{"formula": "ZrNbPb2O6", "sg": "P4/mmm", "xc": "PBE", "cell volume V [Å³]": 141.6, "number of atoms in the cell": 10, "volume per atom [Å³]": 14.16}
{"formula": "HfAg2As2", "sg": "P-3m1", "xc": "r2SCAN", "cell volume V (Z = 1) [Å³]": 100.2}
{"formula": "Sn2AgBa2", "sg": "C2/m", "xc": "r2SCAN", "remark": "doubtful: this method may have relaxed the cell to another structure than the given one", "cell volume V (Z = 4) [Å³]": 703.8}
{"formula": "Cr6FeNi", "sg": "Pm-3", "xc": "PBE", "cell volume V (Z = 1) [Å³]": 91.08}
{"formula": "WMo3N4", "sg": "Fdd2", "xc": "r2SCAN", "cell volume V [Å³]": 642.5, "number of formula units Z": 8}
{"formula": "lime (CaO)", "xc": "PBEsol", "cell volume V [Å³]": 108.1, "number of formula units Z": 4}
{"formula": "C3H5N5", "sg": "P2_1/c", "xc": "rVV10", "cell volume V [Å³]": 455.9, "number of atoms in the cell": 52, "volume per atom [Å³]": 8.767}
{"formula": "cubic TaKO3", "xc": "PET-OMat-S (machine-learned potential)", "cell volume V (5 atoms) [Å³]": 65.28, "volume per atom [Å³]": 13.06}